Calculated properties

## Cu4PtLa2Ge3 (P-4m2, No. 115)
DFT (r2SCAN) results
states at Fermi level with spin-orbit coupling: 0.41 per eV per atom

## α-Cu2BaS2, S 2p3/2 core level
hybrid DFT (HSE06) results
binding energy from the valence band top: 161.13 eV

## (10-14) ZnHgSeS surface (R3m, No. 160)
r²SCAN+rVV10 results
surface energy: 0.51 J/m2

## PdRh6Ru (P4/mmm, No. 123)
DFT (r2SCAN) results
width of hyperbolic range: 0.00 eV
mean interband ε2 from 800 to 2500 nm: 105

## Zn2MgO3 (P-3m1, No. 164)
LAK results
remark: doubtful: it includes the strain energy of another functional's geometry
energy relative to the Imm2 structure: 71.41 meV/atom

## IrSiTe (P2_1/c, No. 14)
DFT (r2SCAN) results
elastic constant (C46): -26.4 GPa

## InZrMg2 (P4/mmm, No. 123)
DFT (r2SCAN) results
states at the Fermi level: 0.46 per eV per atom

## AmBa2S6 (P4_2/nmc, No. 137)
r²SCAN+rVV10 results
field gradient Vzz (Ba): 6.14 ×10²¹ V/m²
field gradient's asymmetry (Ba): 0.18
quadrupole coupling size (Ba): 35.0 MHz
highest NQR line (Ba): 17.6 MHz

## Y2Pd3AuGe4 (P-4m2)
DFT (r2SCAN) results
states at the Fermi level: 0.37 per eV per atom

## Sn4Ge7Si (P3m1, No. 156), (0001)-plane biaxial strain: -1%
hybrid DFT (HSE06) results
density of states within about 0.4 eV of the Fermi level: 0.113 states/eV per atom
energy relative to the unstrained cell: 2.431 meV/atom
mean in-plane stress, positive in tension: -1.371 GPa

## SnBaF4 (R-3m, No. 166), tin-119 Mössbauer spectra
DFT (r2SCAN) results
isomer shift against CaSnO3 or SnO2 (Sn): 4.66 mm/s
quadrupole splitting (Sn): 0.05 mm/s
field gradient Vzz (Sn): -0.56 ×10²¹ V/m²
field gradient's asymmetry (Sn): 0.00

## TiK2S3 (C2/c, No. 15)
r²SCAN + SOC results
undoped Seebeck coefficient (best conducting, 900 K): 103 μV/K
undoped Seebeck coefficient (second, 900 K): 771 μV/K
undoped Seebeck coefficient (third, 900 K): -424 μV/K

## K2NiF4-type Ca2GeO4 (I4/mmm, No. 139), point defect N_O, on the 4c site with fractional coordinates (0, 0.5, 0)
hybrid DFT (HSE06) results
transition level above valence band (+3/+2): 0.47 eV
transition level below conduction band (+3/+2): 4.62 eV
transition level above valence band (+2/+1): 1.46 eV
transition level below conduction band (+2/+1): 3.63 eV
transition level above valence band (+1/0): 1.60 eV
transition level below conduction band (+1/0): 3.48 eV

## Fe13O15 (P-1, No. 2)
r²SCAN+U results
elastic constant (C45): -0.1 GPa
elastic constant (C46): -3.1 GPa
elastic constant (C56): -1.0 GPa

## NbTi2Hf (P4/mmm, No. 123)
DFT (r2SCAN) results
bulk modulus: 115 GPa

## Fe3(HPO4)4·4H2O (P2_1/c, No. 14)
r²SCAN+U results
mean Bader basin volume (Fe): 8.3 Å³
mean Bader basin volume (H): 1.7 Å³
mean Bader basin volume (P): 2.8 Å³
mean Bader basin volume (O): 15.5 Å³

## NbRbCl6 (C2/m, No. 12)
DFT (r2SCAN) results
remark: doubtful
hole mass (harmonic mean over directions): 1.736 m_e

## C12H25NO13 (P1, No. 1)
r²SCAN+rVV10 shifted to the HSE06 gap results
refractive index at 589 nm (at 28° from c): 1.57
refractive index at 589 nm (at 34° from b): 1.59
refractive index at 589 nm (along a): 1.61

## (110) Nb5Ta surface (Cmmm, No. 65), Nb termination above Nb, Nb and Ta
DFT (r2SCAN) results
work function: 3.87 eV

## hexagonal CdTe, point defect Tb_Cd, at the chemical potential limit most favorable to the defect
r²SCAN+rVV10 with HSE06 band edges results
formation energy with Fermi level at valence band top (charge +1): 0.05 eV
formation energy with Fermi level at valence band top (charge 0): 1.65 eV
formation energy with Fermi level at valence band top (charge -1): 3.86 eV

## ScTe3 (Cmcm, No. 63)
r²SCAN+rVV10 results
electrons per atom (filled shells, Sc 3d): 1.8
band centre from the Fermi level (filled shells, Sc 3d): -2.07 eV
electrons per atom (filled shells, Te 5s): 1.9
band centre from the Fermi level (filled shells, Te 5s): -11.33 eV
electrons per atom (filled shells, Te 5p): 4.3
band centre from the Fermi level (filled shells, Te 5p): -3.02 eV

## Sc4O5F2 (I4cm, No. 108)
DFT (r2SCAN) results
bulk modulus: 152 GPa

## KBrF6 (R-3m, No. 166), hole-type charge carriers
HSE06 + SOC results
Seebeck coefficient at 300 K (doping 1e+18 per cm³): 699 μV/K
Seebeck coefficient at 300 K (doping 1e+19 per cm³): 501 μV/K
Seebeck coefficient at 300 K (doping 1e+20 per cm³): 306 μV/K
Seebeck coefficient at 300 K (doping 1e+21 per cm³): 133 μV/K

## Pt4SrAs6 (R-3, No. 148), temperature: 600, bands: hse06, carriers: electrons, doping: 19
r²SCAN's bands fitted to HSE06's (with spin-orbit coupling) results
band gap of the bands used, in HSE06 with spin-orbit coupling: 0.88 eV

## NaLi2AsO4 (Pmn21), at 300 K
DFT (r2SCAN) results
median free path (heat carriers): 30 nm
median speed (heat carriers): 3.3 km/s
median lifetime (heat carriers): 9.4 ps

## CuAu-type GaInP2
DFT (r2SCAN) results
r2SCAN gap without the coupling: 1.36 eV
experiment: GaInP2 (phase not stated): band gap 1.8 eV

## YInO3 (P63cm)
DD-RSH-CAM with spin-orbit coupling results
theoretical excess of the least direct gap over the band gap by DD-RSH-CAM: 0.30 eV

## AlBi2S4I (C2/m, No. 12)
r²SCAN+rVV10 results
mean electron effective mass: 0.45 m_e

## TlAuTc2O8 (C2/m)
r²SCAN+rVV10 results
distance to the next valence band: 1.40 eV

## VRhTe4 (Cm, No. 8)
hybrid DFT (HSE06) results
theoretical band gap: 0.00 eV

## Pb5S2SeTe2 (I4mm)
DFT-PBEsol results
remark: doubtful
onset of strong absorption (10 per μm): 1.058 eV

## PdGeS (Pca2_1, No. 29)
DFT (r2SCAN) results
shear modulus: 63 GPa
Young's modulus: 161 GPa